Within DFT-r2SCAN, Ba$_3$Lu$_4$O$_9$ (10-11) (R32) (outermost layer 2 O, subsurface Ba) is found to have an empty surface state depth below E$_C$ of 0.52 eV and an azimuthally averaged tensile surface stress of 0.9 N/m.

Within DFT-r2SCAN, 2H-SiC (10-10) (outermost layer SiC, subsurface SiC) is found to have an empty surface state depth below E$_C$ of 0.80 eV and an azimuthally averaged tensile surface stress of -2.1 N/m.

Within r²SCAN+U, K$_3$FeO$_3$ (110) (C2/m) (outermost layer O, subsurface K) is found to have an empty surface state depth below E$_C$ of 0.46 eV and an azimuthally averaged tensile surface stress of 0.5 N/m.

The (100) surface of CeY3S6 (P21/m) (ending in Ce over S) was studied in DFT-r2SCAN, where its empty surface state depth below E$_C$ equals 0.12 eV and its azimuthally averaged tensile surface stress equals 1.4 N/m.